Calculated properties

With r2SCAN+rVV10 shifted to the HSE06 gap, we obtain for C₂H₈NO₅P [P2₁/c] a 589 nm refractive index for polarization 15° off the c-axis of 1.50, a real part of the refractive index for E ∥ b at 589 nm of 1.59 and a refractive index n at 26° from [100] (λ = 589 nm) of 1.61.

With r2SCAN+rVV10, we obtain for Cs₂KGaAs₂ (cesium potassium gallium arsenide) [Ibam] a principal component of the electric field gradient at the arsenic site of -15.9 ×10²¹ V/m², an As quadrupolar asymmetry parameter η_Q of 0.27, an abs(C_Q) for As of 120 MHz and a position of the highest-frequency peak in the arsenic NQR spectrum of 60.6 MHz.

With r2SCAN+rVV10, we obtain for Ge₂SbSe₃ [P2₁/m] an average spacing between neighboring layers of 6.327 Å.

Calculations on discandium carbide (Sc₂C) [P3̄m1] (for T = 600 K) with r2SCAN (remark: metallic, and in good metals electrons carry most of the heat; the lattice part leaves out scattering by electrons, so may be too high) yield a lattice heat conductivity of 12 W m-1 K-1, a monoisotopic lattice thermal conductivity of 12 W m-1 K-1, a polycrystalline lattice thermal conductivity (100 nm grain size) of 8.9 W m-1 K-1, a phonon thermal diffusivity of 5.7 mm²/s, an isochoric volumetric heat capacity of 2.18 MJ/(m³ K) and an anharmonic linewidth/frequency (heat-capacity-weighted, %) of 2.6.

With r2SCAN+rVV10, we obtain for Si₂SnTe₃Y₆ [C2/m] a D(E_F) of 0.14 per eV per atom.

With r2SCAN, we obtain for Mg₃ZnTe₄ (magnesium zinc telluride) [P4̄3m] an ε_∞ (r2SCAN) of 5.57.

With r2SCAN, we obtain for BaAu₁₀In₂ intermetallic [Fmmm] an absorptive part of the interband relative permittivity at 3 eV of 7.3 and an absorptive part of the interband relative permittivity at 5 eV of 4.8.

Calculations on MgFeRhO4 [P4122] (at 300 K) with r2SCAN+U yield an a-axis κ_ph within one 100 nm crystallite of 9.5 W m-1 K-1, a lattice contribution to the thermal conductivity along b within one grain of size 100 nm of 9.5 W m-1 K-1 and an intragrain lattice thermal conductivity along c for a grain size of 100 nm of 10 W m-1 K-1.

With r2SCAN, we obtain for Ti₂NiSi₂ (titanium nickel silicide) [P4/mbm] a mean specific surface energy of the Wulff polyhedron of 2.07 J/m², an equilibrium morphology flatness of 1, a degree of elongation of the equilibrium particle shape of 1.07, a degree of sphericity of the equilibrium crystal habit of 0.96 and a formation energy of a 5-nanometer particle of -0.541 eV atom⁻¹.

With HSE06, we obtain for thoreaulite (O₆SnTa₂) (-3% equibiaxial strain in (010)) a maximum first-shell O–neighbour separation r_max of 2.125 Å and an ε_zz (z normal to the (010) plane) of 2.517 %.

Calculations on Sr₂Ir intermetallic [Fm3̄m] with r2SCAN yield an absorptive part of the interband relative permittivity at 3 eV of 13 and an absorptive part of the interband relative permittivity at 5 eV of 6.5.

Calculations on holes in SmCdGa [P-62m] with r2SCAN + SOC (remark: The undoped crystal's own electrons and holes change the coefficient by 10 μV/K or more up to 10²⁰ per cm³ at 300 K, up to 10²¹ at 600 K and up to 10²¹ at 900 K, and the second set's often at heavier doping and lower temperature too. Those values, of which some even have their sign reversed, hang on the overlap, and on giving electrons and holes the same relaxation time. r2SCAN can close a real gap. In the DFT code and without spin-orbit coupling, HSE06 gives these bands no gap) yield a highest power factor normalised by the relaxation time at room temperature of 3.9 ×10¹⁰ W/(m K² s), a highest power factor normalised by the relaxation time at 600 K of 7.5 ×10¹⁰ W/(m K² s) and a highest power factor normalised by the relaxation time at 900 K of 7.6 ×10¹⁰ W/(m K² s).